Calculated properties

## Ba1 Co1 La1 O4 (Cm, #8)
r2SCAN+U results
permittivity at 633 nm (ε1): 3.4
permittivity at 633 nm (ε2): 2.0

## BaLaPt2 (R-3m)
DFT (r2SCAN) results
permittivity at 633 nm (ε1): 3.0
permittivity at 633 nm (ε2): 11

## Ni1 Y1 Zn2 (Cmcm, #63)
DFT (r2SCAN) results
permittivity at 633 nm (ε1): 1.1
permittivity at 633 nm (ε2): 17

## Ca2 P3 Pd1 (Fmmm, #69)
DFT (r2SCAN) results
permittivity at 633 nm (ε1): 8.4
permittivity at 633 nm (ε2): 10

## Ca1 Co4 Sn6 (I-42m, #121)
DFT (r2SCAN) results
permittivity at 633 nm (ε1): 15
permittivity at 633 nm (ε2): 23

## Cu4 Ga4 La3 (Immm, #71)
DFT (r2SCAN) results
permittivity at 633 nm (ε1): -6.0
permittivity at 633 nm (ε2): 11

## Co2 Ga1 In2 (Immm, #71)
DFT (r2SCAN) results
permittivity at 633 nm (ε1): 3.5
permittivity at 633 nm (ε2): 19

## PtCu2Zn (Pmmn)
DFT (r2SCAN) results
permittivity at 633 nm (ε1): -8.9
permittivity at 633 nm (ε2): 18

## Mg1 Ti2 W1 (P4/mmm, #123)
DFT (r2SCAN) results
permittivity at 633 nm (ε1): 1.9
permittivity at 633 nm (ε2): 23

## Zr6CoAs2 (P-62m)
DFT (r2SCAN) results
permittivity at 633 nm (ε1): 1.1
permittivity at 633 nm (ε2): 20

## Ge1 Ni1 Ta1 (Pnma, #62)
DFT (r2SCAN) results
permittivity at 633 nm (ε1): 7.7
permittivity at 633 nm (ε2): 22

## Ga3 Pd1 Pt4 Y2 (P-4m2, #115)
DFT (r2SCAN) results
permittivity at 633 nm (ε1): -4.4
permittivity at 633 nm (ε2): 15

## Cu3 Ir1 (R-3m, #166)
DFT (r2SCAN) results
permittivity at 633 nm (ε1): -13
permittivity at 633 nm (ε2): 22

## Cu1 Mo1 Rh2 (Pmmn, #59)
DFT (r2SCAN) results
permittivity at 633 nm (ε1): 6.9
permittivity at 633 nm (ε2): 40

## Y2AlSi2 (P4/mbm)
DFT (r2SCAN) results
permittivity at 633 nm (ε1): 9.5
permittivity at 633 nm (ε2): 21

## Mg2 Nb1 Rh2 (Cmmm, #65)
DFT (r2SCAN) results
permittivity at 633 nm (ε1): -6.5
permittivity at 633 nm (ε2): 26

## As1 P1 Sc1 Zr1 (P4/mmm, #123)
DFT (r2SCAN) results
permittivity at 633 nm (ε1): 5.0
permittivity at 633 nm (ε2): 9.0

## La2ZnIn8 (P4/mmm)
DFT (r2SCAN) results
permittivity at 633 nm (ε1): -19
permittivity at 633 nm (ε2): 22

## Mg6SnBi2 (Immm)
r2SCAN+rVV10 results
permittivity at 633 nm (ε1): 8.4
permittivity at 633 nm (ε2): 12

## C1 Mn1 Sc2 Zn1 (P4/mmm, #123)
DFT (r2SCAN) results
permittivity at 633 nm (ε1): 2.7
permittivity at 633 nm (ε2): 13

## Ca2 Ga7 Pd1 (P-4m2, #115)
DFT (r2SCAN) results
permittivity at 633 nm (ε1): -0.54
permittivity at 633 nm (ε2): 30

## Pt3 Sc2 Sn1 (P-3m1, #164)
DFT (r2SCAN) results
permittivity at 633 nm (ε1): -5.7
permittivity at 633 nm (ε2): 11

## Al1 Rh6 Sc5 (Immm, #71)
DFT (r2SCAN) results
permittivity at 633 nm (ε1): -4.9
permittivity at 633 nm (ε2): 12

## La2 Mg1 Si3 (Fmmm, #69)
DFT (r2SCAN) results
permittivity at 633 nm (ε1): 2.7
permittivity at 633 nm (ε2): 12